{"compound": "Al7Si4As7", "space_group": "P3m1", "method": "r2SCAN meta-GGA", "net magnetic moment [μB/formula unit]": 0.00}
{"compound": "Na2Tl2Fe2O7", "space_group": "P-3m1", "method": "r2SCAN meta-GGA", "remark": "another spin order may be lower", "total spin moment [μB per formula unit]": 5.99}
{"compound": "CrAl", "space_group": "Fd-3m", "method": "r²SCAN+rVV10", "magnetic moment [μB/formula unit]": 0.00}
{"compound": "CaMgCo2Si2", "space_group": "P-3m1", "method": "r2SCAN meta-GGA", "remark": "another spin order may be lower", "net moment per formula unit [μB]": 1.06}